Calculated properties

[DFT-r2SCAN] OsZnSi (Fdd2): rigidity modulus = 102 GPa, E = 267 GPa
[DFT-r2SCAN] CrRu6Al5 (Cmmm): rigidity modulus = 120 GPa, E = 309 GPa, ν = 0.28, density = 8.35 g/cm^3, bulk modulus of elasticity = 235 GPa, elastic anisotropy index Aᵁ = 0.02